Computed values

LDA gives cotunnite-type lead(II) bromide a cell volume V (12 atoms) of 338.4 Å³ and a volume per atom of 28.20 Å³. r²SCAN gives Ca6AuSiN2 (Fm-3m) a cell volume V (40 atoms) of 883.3 Å³. CHGNet 0.3.0 (machine-learned potential) gives InAl3As4 (R3m) a cell volume V (hexagonal axes, 24 atoms) of 597.6 Å³. GGA-PBE gives the Y-Cr-Al compound YCrAl3 (Pnma) a cell volume V (20 atoms) of 380.4 Å³ and a volume per atom of 19.02 Å³. r²SCAN predicts that titanium tetrafluoride (TiF4) (I4/mmm) has a cell volume V (Z = 2) of 122.2 Å³. GGA-PBEsol gives BaSrScFeO6 (F-43m) a cell volume V of 486.7 Å³, a number of formula units Z of 4 and a volume per atom of 12.17 Å³. r²SCAN predicts that TiOSe (R-3m) has a cell volume V (hexagonal axes, 18 atoms) of 288.5 Å³. LAK predicts that spinel mercury chromium sulfide has a cell volume V of 1144 Å³, a number of formula units Z of 8 and a volume per atom of 20.42 Å³. HSEsol gives Al4AsP3 (P-43m) a cell volume V of 166.3 Å³ and a number of formula units Z of 1. MACE-MPA-0 (machine-learned potential) gives Cd6SeTe5 (P3m1) a cell volume V of 428.3 Å³, a number of formula units Z of 1 and a volume per atom of 35.69 Å³. GGA-PBE predicts that the Ag-Cd compound Ag2Cd (Immm) has a cell volume V of 113.2 Å³ and a number of atoms in the cell of 6. GGA-PBEsol predicts that ordered Cd0.2Hg0.8Te (R3m) has a cell volume V (hexagonal axes, 30 atoms) of 1041 Å³.